With r²SCAN+rVV10, we obtain for tetragonal BiSr4AsO (space group I4mm, No. 107) (evaluated at temperature T = 300 K) an upper cut-off frequency enclosing 50% of the integrated spectral thermal conductivity κ(ω) of 39 1/cm and an upper cut-off frequency enclosing 90% of the integrated spectral thermal conductivity κ(ω) of 203 1/cm.